Computed values

Calculations on rhombohedral ErLiSe₂ in R3̄m with r2SCAN yield a √⟨u²⟩ per Cartesian component for Li at 0 K of 0.118 Å, a √⟨u²⟩ per Cartesian component for Er at 0 K of 0.035 Å and a √⟨u²⟩ per Cartesian component for Se at 0 K of 0.042 Å. Calculations on monoclinic CaSr₃B₈O₁₆ in P2 with r2SCAN yield a formation enthalpy of -2.91 eV per atom. With r2SCAN, we obtain for hexagonal NbSnS₂ in P6̄m2 an absorption cross section per unit volume of a small sphere in water from 400 to 700 nm of 12 μm²/μm³ and an absorption cross section per unit volume of a small sphere in water from 700 to 1350 nm of 5.3 μm²/μm³. Calculations on Heusler SnPd₂Sc with r2SCAN (remark: without LO-TO splitting) yield a highest Γ-point phonon frequency of 207 cm-1. Calculations on monoclinic Li₂SbCO₇P in P2₁/m with r2SCAN yield a Sb quadrupolar coupling constant CQ (absolute value) of 371 MHz, a highest nuclear quadrupole resonance frequency of antimony of 111 MHz, an EFG Vzz (C) of 2.96 ×10²¹ V/m², a C quadrupolar asymmetry parameter ηQ of 0.54, an EFG Vzz (P) of -2.91 ×10²¹ V/m² and a P quadrupolar asymmetry parameter ηQ of 0.13. Calculations on trigonal Sb₄Te₃SeBr₄ in P3m1 with SCAN+rVV10 yield a conduction-band effective mass of 0.23 m₀. Calculations on monoclinic GaInAu₄Ag₂Mg₄ in P2/m with LDA yield a D(E) averaged from about 0.4 eV below to about 0.4 eV above EF of 0.252 states/eV per atom. With r2SCAN, we obtain for monoclinic Ag₂Y₅ in C2/c (remark: metallic, and in good metals electrons carry most of the heat) a bulk/shear modulus ratio of 2.50, a longitudinal sound velocity of 3.71 km s⁻¹, a transverse sound velocity of 1.90 km s⁻¹, an average sound speed v_avg of 2.13 km s⁻¹, a Debye temp. of 206 K and a minimum lattice contribution to the thermal conductivity of 0.45 W/m-K.